{"formula": "ScHfN", "sg": "P3m1", "xc": "r2SCAN", "volume of the unit cell [Å³]": 47.19, "number of formula units Z": 1, "volume per atom [Å³]": 15.73}
{"formula": "BCoW₄", "sg": "I422", "xc": "r2SCAN", "volume of the unit cell [Å³]": 158.4, "number of atoms in the cell": 12}
{"formula": "Ba₂GaGeTe₅", "sg": "Cmc2₁", "xc": "r2SCAN+rVV10", "volume of the unit cell (Z = 4) [Å³]": 1224}
{"formula": "AlGaO₃", "sg": "R3m", "xc": "r2SCAN+D3(BJ)", "volume of the unit cell (hexagonal axes, 15 atoms) [Å³]": 155.6}
{"formula": "LuN₂Np", "sg": "P4/nmm", "xc": "r2SCAN", "volume of the unit cell (8 atoms) [Å³]": 114.1}
{"formula": "FeMnNiPt", "sg": "Pmmm", "xc": "PBEsol", "remark": "not the ground state", "volume of the unit cell [Å³]": 48.54, "number of atoms in the cell": 4}
{"formula": "C₃Nb₂V", "sg": "P3̄m1", "xc": "r2SCAN", "volume of the unit cell [Å³]": 62.99, "number of atoms in the cell": 6}
{"formula": "Y2O2(CO3)", "sg": "Cmcm", "xc": "r2SCAN", "volume of the unit cell [Å³]": 387.8, "number of atoms in the cell": 32}
{"formula": "F₅MgPu", "sg": "C2/c", "xc": "r2SCAN", "volume of the unit cell [Å³]": 428.4, "number of atoms in the cell": 28}
{"formula": "RuIn3", "sg": "P42/mnm", "xc": "PBE", "volume of the unit cell [Å³]": 367.1, "number of atoms in the cell": 16}
{"formula": "B20 RuGe", "sg": "P213", "xc": "PET-OMAD-S (machine-learned potential)", "volume of the unit cell [Å³]": 112.4, "number of formula units Z": 4, "volume per atom [Å³]": 14.05}
{"formula": "InK₃Np₂O₉", "sg": "P3̄m1", "xc": "r2SCAN+U", "volume of the unit cell (Z = 1) [Å³]": 222.4, "volume per atom [Å³]": 14.83}
{"formula": "monoclinic CuO", "sg": "C2/c", "xc": "PBE+D3", "volume of the unit cell (Z = 4) [Å³]": 87.20, "volume per atom [Å³]": 10.90}
{"formula": "Al₂B₂N₃P", "sg": "P6̄m2", "xc": "LDA", "volume of the unit cell (Z = 1) [Å³]": 99.87, "volume per atom [Å³]": 12.48}
{"formula": "CoZrSbO6", "sg": "P42nm", "xc": "r2SCAN+U", "volume of the unit cell [Å³]": 208.1, "number of atoms in the cell": 18}
{"formula": "Mg2HgZnS4", "sg": "I-42m", "xc": "HSEsol", "volume of the unit cell (16 atoms) [Å³]": 353.5}
{"formula": "Al₂BaO₆Zr", "sg": "P4/mmm", "xc": "PBEsol", "volume of the unit cell [Å³]": 103.9, "number of formula units Z": 1}
{"formula": "O₃PbZr", "sg": "P4mm", "xc": "rVV10", "volume of the unit cell (Z = 1) [Å³]": 75.25, "volume per atom [Å³]": 15.05}
{"formula": "BaTe₃", "sg": "P4̄2₁m", "xc": "PBEsol", "volume of the unit cell [Å³]": 263.9, "number of atoms in the cell": 8}
{"formula": "HfSe₁₀W₄", "sg": "P3̄m1", "xc": "GFN1-xTB (tight binding)", "volume of the unit cell (15 atoms) [Å³]": 290.3}
{"formula": "K2TiSiO5", "sg": "C2/m", "xc": "r2SCAN", "volume of the unit cell [Å³]": 654.8, "number of formula units Z": 4, "volume per atom [Å³]": 18.19}
{"formula": "NbO₈Ti₃", "sg": "Immm", "xc": "PBEsol", "volume of the unit cell (Z = 2) [Å³]": 257.2}
{"formula": "modified-fluorite O₂Ru", "xc": "MACE-MPA-0 (machine-learned potential)", "volume of the unit cell (12 atoms) [Å³]": 120.3, "volume per atom [Å³]": 10.03}
{"formula": "half-Heusler PdSnZr", "xc": "PET-MAD-S 1.6 (machine-learned potential)", "volume of the unit cell [Å³]": 256.5, "number of atoms in the cell": 12, "volume per atom [Å³]": 21.37}
{"formula": "kullerudite (NiSe₂)", "xc": "MACE-MPA-0 (machine-learned potential)", "volume of the unit cell (Z = 2) [Å³]": 108.6, "volume per atom [Å³]": 18.10}
{"formula": "alpha-AgO₃V", "sg": "C2/c", "xc": "PBEsol", "volume of the unit cell [Å³]": 572.5, "number of formula units Z": 8}
{"formula": "Ag₄BaSb₂", "sg": "P4₂/mnm", "xc": "MACE-MPA-0 (machine-learned potential)", "volume of the unit cell (Z = 2) [Å³]": 349.7}
{"formula": "Mo₂NbSe₈V", "sg": "Pmm2", "xc": "r2SCAN+D3(BJ)", "volume of the unit cell (Z = 1) [Å³]": 249.2}
{"formula": "orthorhombic ZnSiN2", "sg": "Pna21", "xc": "OFR2", "volume of the unit cell (16 atoms) [Å³]": 164.6}
{"formula": "Pa3Pt3Bi4", "sg": "I-43d", "xc": "r2SCAN", "volume of the unit cell [Å³]": 995.6, "number of atoms in the cell": 40, "volume per atom [Å³]": 24.89}
{"formula": "CaTh(BO3)2", "sg": "R-3", "xc": "r2SCAN", "volume of the unit cell (hexagonal axes, 30 atoms) [Å³]": 382.8}
{"formula": "Au3BiSe4", "sg": "I-42m", "xc": "PET-OMat-S (machine-learned potential)", "volume of the unit cell [Å³]": 459.4, "number of atoms in the cell": 16}